Simulation summary

A Ga$_\text{Cu}$ center in CuGaTeS [Cc] (in the growth limit that most favours this defect) was studied in r²SCAN with HSE06 band edges (remark: further charges may be stable), where its E$_{form}$ at the VBM (q = +2) equals -0.13 eV, its E$_{form}$ at the VBM (q = 0) equals 1.79 eV, its E$_{form}$ at the VBM (q = -1) equals 3.57 eV and its E$_{form}$ at the VBM (q = -2) equals 5.24 eV. Within r2SCAN, La$_{2}$Pt$_{3}$Au$_{4}$ [Fmmm] is found to have an unscreened free-electron (Drude) plasma energy of 3.06 eV, an unscreened plasma energy (minimum over polarisation directions) of 2.99 eV, an energy of the lowest-lying plasmon of 11.06 eV, a Q$_{LSP}$ (−ε′/ε″) at 633 nm of 0.15, a solar absorptance of an opaque sample of 42 % and a T$_{vis}$ of a 10 nm film of 22 %. A N$_\text{S}$ center (6-fold site) in Nb$_{3}$S$_{4}$ [P6$_{3}$/m] (1 of 16 replaced) was studied in BEEF-vdW (remark: doubtful: it includes the strain energy of another functional's geometry), where its ΔE$_{sub}$ equals 1.31 eV. Within r2SCAN, Ca$_{2}$Zr$_{3}$O$_{8}$ [C2/m] is found to have a band gap pressure coefficient of 2.4 meV/GPa, a calculated change in band gap per unit volumetric strain of -0.28 eV, a calculated volume deformation potential of the minimum direct band gap of -0.31 eV and a bulk modulus (K) of 118 GPa. La$_{2}$ScSnO [P4/mmm] was studied in r2SCAN, where its mean atomic volume equals 23.6 Å³/atom. gadolinium stannate [Fd$\bar{3}$m] was studied in r2SCAN, where its mean local plus induced spin moment per Gd atom equals 7 μ_B. Within r2SCAN, Ba$_{4}$CaAl$_{5}$Sn [P$\bar{6}$m2] is found to have a B$_{0}$ of 34 GPa. Within PBEsol, bismuth orthoniobate [P$\bar{1}$] (-1% (010) biaxial strain) is found to have an energy relative to the unstrained structure of 1.814 meV per atom and a mean in-plane normal stress in the tension-positive convention of -1.986 GPa. Within r²SCAN with HSE06 band edges, O vacancy in SrY2O4 [Pnma] (site 4c at 0.49 0.25 0.28) (remark: further charges may be stable) is found to have a ZPL energy for hole capture by the +1 charge state of 3.01 eV, a mean phonon energy ħω for hole capture at q = +1 of 47 meV and a PL peak position for radiative hole capture by the +1 charge state of 1.94 eV. Within HSE06, Ba$_{3}$SbO [Cmcm] is found to have a calculated E$_{gap}$ of 0.00 eV. Within MS1, Mg5Se2Te3 [R3m] is found to have a mean atomic volume of 31.0 Å³/atom. A Li$_\text{Sr}$ center in Sr$_{6}$SnO$_{8}$ [Fm$\bar{3}$m] was studied in r²SCAN with HSE06 band edges (remark: further charges may be stable), where its unpaired-electron count n$_{unp}$ at a net charge of +1 equals 0.00, its unpaired-electron count n$_{unp}$ at a net charge of 0 equals 1 and its unpaired-electron count n$_{unp}$ at a net charge of -1 equals 0.00. Within r²SCAN+rVV10, InGaSeS2 [Cmc21] (at 600 K) is found to have a median heat-carrier speed in the most thermally conductive direction of 1.7 km/s and a median lifetime of the phonons responsible for heat conduction along the easiest heat-flow direction of 11 ps. BaCr2As2 [I4/mmm] was studied in r2SCAN, where its mean atomic volume equals 22.6 Å³/atom. Tl$_{3}$La$_{3}$ZrS$_{8}$ [R$\bar{3}$m] was studied in r²SCAN+rVV10 shifted to the HSE06 gap, where its calculated absorption onset energy minus bandgap equals 0.62 eV, its E$_{onset}$ (direct absorption, α = 10/μm) equals 2.99 eV, its coefficient of direct absorption for 589 nm light equals 0.096 per μm and its maximum theoretical PV efficiency for a 0.5-micrometer-thick absorber (direct absorption only) equals 11.2 %. Within rSCAN, V5Cr3 [P4/mmm] is found to have a D(E) averaged from about 0.2 eV below to about 0.2 eV above E$_{F}$ of 1.155 states/eV per atom. Ni5GeO4(BO3)2 [Pmc21] was studied in r²SCAN+U, where its ⟨V$_{Bader}$⟩(Ni) equals 8.6 Å3, its ⟨V$_{Bader}$⟩(Ge) equals 6.6 Å3, its ⟨V$_{Bader}$⟩(B) equals 1.6 Å3 and its ⟨V$_{Bader}$⟩(O) equals 11.4 Å3. Within r2SCAN, Cr$_{2}$Rh$_{5}$Ir [Amm2] is found to have a bare plasma frequency ω$_{pl}$ of 4.29 eV, a root-mean-square Fermi velocity of 3.13 ×10⁵ m/s, a ρλ of 9.04 ×10⁻¹⁶ Ω m², a smallest principal plasma frequency of 3.38 eV, a ħω_p (max) of 4.69 eV and a resistivity–mean free path product along the best axis of 7.76 ×10⁻¹⁶ Ω m². Within r²SCAN+rVV10, CsTlAg$_{2}$Br$_{6}$ [R3] is found to have an E$_{hull}$ of 60 meV per atom, an E$_{coh}$ of 2.63 eV/atom, a crystallographic density D$_{x}$ of 5.48 g/cm^3 and an E$_{form}$ (SOC) of -0.787 eV/atom. Within r²SCAN+rVV10, NbSe$_{2}$Cl$_{2}$ [P$\bar{1}$] (evaluated at temperature T = 600 K) is found to have a median heat-carrier speed in the most thermally conductive direction of 2.5 km/s and a median lifetime of the phonons responsible for heat conduction along the easiest heat-flow direction of 8.5 ps. α-dicobalt diphosphate (evaluated at temperature T = 300 K) was studied in r²SCAN+U, where its frequency ω at which the normalized cumulative κ$_{L}$ reaches 50% equals 59 cm⁻¹ and its frequency ω at which the normalized cumulative κ$_{L}$ reaches 90% equals 173 cm⁻¹. Within r²SCAN shifted to the HSE06 gap, MnHC$_{2}$O$_{3}$ [P2$_{1}$/c] is found to have a long-wavelength limit of the optical refractive index n$_{∞}$ of 1.93, a high-frequency dielectric constant of 3.71, an index of refraction at 589 nm of 2.02, a long-wavelength Δn of 0.361, a double refraction for 589 nm light of 0.446 and a V-number of 10. Ba8RhAs3Cl4 [R-3m] was studied in r²SCAN+rVV10, where its electron density-of-states effective mass equals 2.0 m_0, its 300 K effective density of conduction-band states N$_{C}$ equals 7.1e+19 per cm³, its ΔE to next CB equals 0.00 eV, its hole mass equals 4.3 m_0, its m$_{dh}$* equals 11 m_0 and its valence-band effective DOS at 300 K equals 8.9e+20 per cm³. LaAuO$_{2}$ [Immm] was studied in r2SCAN, where its conduction-band Fröhlich electron–phonon coupling constant equals 1.58, its polaronic binding energy of a conduction electron equals 73 meV, its effective mass of the electron polaron equals 0.85 m_0 and its effective longitudinal optical phonon frequency equals 44 meV.